AgInBr5 in C2/c | r2SCAN+rVV10 | density of states at the Fermi level: 0.13 per eV per atom
Ca1 Ce1 Cu1 S4 in P2₁/m | r2SCAN meta-GGA | density of states at the Fermi level: 0.38 per eV per atom
Au1 In1 La3 Mg2 Pt2 in Amm2 | r2SCAN meta-GGA | density of states at the Fermi level: 0.71 per eV per atom
As1 La6 Sb2 Se3 in C2/m | r2SCAN+rVV10 | density of states at the Fermi level: 0.40 per eV per atom
Mg7 Y1 in I4/mmm | r2SCAN meta-GGA | density of states at the Fermi level: 0.48 per eV per atom
FeNiZn2 in P4/mmm | r2SCAN meta-GGA | density of states at the Fermi level: 0.41 per eV per atom
Fe2 Ga1 Ni2 in R3̄m | r2SCAN meta-GGA | density of states at the Fermi level: 0.83 per eV per atom
Ce1 Ge2 Li1 in Pnma | r2SCAN meta-GGA | density of states at the Fermi level: 0.27 per eV per atom
Sr2YbS3 in P-3m1 | r2SCAN+rVV10 | density of states at the Fermi level: 0.42 per eV per atom
Hf1 S1 Zr1 in P3m1 | r2SCAN meta-GGA | density of states at the Fermi level: 0.28 per eV per atom
pentascandium octachloride in C2/m | r2SCAN+rVV10 | density of states at the Fermi level: 0.22 per eV per atom
B1 Co4 Y1 in P6/mmm | r2SCAN meta-GGA | density of states at the Fermi level: 0.57 per eV per atom
Ag1 Mn2 Te4 in Fd3̄m | r2SCAN+rVV10 | density of states at the Fermi level: 0.43 per eV per atom
Au3 Ca4 In1 in Pmm2 | r2SCAN meta-GGA | density of states at the Fermi level: 0.59 per eV per atom
Pu1 Rb2 Te4 Zr1 in P2/m | r2SCAN+rVV10 | density of states at the Fermi level: 0.48 per eV per atom
TaPdAl in I4mm | r2SCAN meta-GGA | density of states at the Fermi level: 0.35 per eV per atom
Pt2 Rh1 Sc3 in Cmmm | r2SCAN meta-GGA | density of states at the Fermi level: 0.58 per eV per atom
Bi7 C12 La21 Mn8 in Fm3̄m | r2SCAN meta-GGA | density of states at the Fermi level: 0.35 per eV per atom
Ca2 In3 Zn1 in Pmm2 | r2SCAN meta-GGA | density of states at the Fermi level: 0.38 per eV per atom
Ca2 Ir1 Rh1 Sb2 in Ibam | r2SCAN meta-GGA | density of states at the Fermi level: 0.48 per eV per atom
Ag3 In1 La2 Zn4 in P4̄m2 | r2SCAN meta-GGA | density of states at the Fermi level: 0.73 per eV per atom
Ni9 Ti2 Zn1 in P4/mmm | r2SCAN meta-GGA | density of states at the Fermi level: 0.50 per eV per atom
In5 Sn1 in C2/m | r2SCAN meta-GGA | density of states at the Fermi level: 0.43 per eV per atom
Ag2 Al3 Ba2 in C2/m | r2SCAN meta-GGA | density of states at the Fermi level: 0.53 per eV per atom